Computed values

MnCo in Pm-3m
functional: r2SCAN with spin–orbit coupling
spin contribution to the magnetization: 2.06 T

Mn4GaAl5 in C2/m, #12
functional: r2SCAN with spin–orbit coupling
spin contribution to the magnetization: 0.88 T

NiPt2Cu2 in C2/m, #12
functional: r2SCAN with spin–orbit coupling
spin contribution to the magnetization: 0.21 T

WNi2Rh3 in Cmmm, #65
functional: r2SCAN with spin–orbit coupling
spin contribution to the magnetization: 0.25 T

Ba3Fe2IrO9 in P63mc, #186
functional: r2SCAN with spin–orbit coupling
spin contribution to the magnetization: 0.17 T

Ti5RuPd4 in P4/mmm, #123
functional: r2SCAN with spin–orbit coupling
spin contribution to the magnetization: 0.07 T

FeCo5 in P-1
functional: r2SCAN with spin–orbit coupling
spin contribution to the magnetization: 2.18 T

Ag5PdF8 in I-4, #82
functional: r2SCAN with spin–orbit coupling
spin contribution to the magnetization: 0.06 T

TiV4Fe5 in P4/mmm
functional: r2SCAN with spin–orbit coupling
spin contribution to the magnetization: 0.34 T

Fe2Rh5Ge in Pbam, #55
functional: r2SCAN with spin–orbit coupling
spin contribution to the magnetization: 1.07 T

La2Co3Sn in R-3m
functional: r2SCAN with spin–orbit coupling
spin contribution to the magnetization: 0.36 T

Cr5Ge3C in P63/mcm
functional: r2SCAN with spin–orbit coupling
spin contribution to the magnetization: 0.89 T

KVO(AsO4) in Pna21, #33
functional: r2SCAN with spin–orbit coupling
spin contribution to the magnetization: 0.10 T

Ni5Pt3 in P4/mmm, #123
functional: r2SCAN with spin–orbit coupling
spin contribution to the magnetization: 0.59 T

MnPdAsO6 in C2/c, #15
functional: r2SCAN with spin–orbit coupling
spin contribution to the magnetization: 0.51 T

YFe2Co in R-3m, #166
functional: r2SCAN with spin–orbit coupling
spin contribution to the magnetization: 1.11 T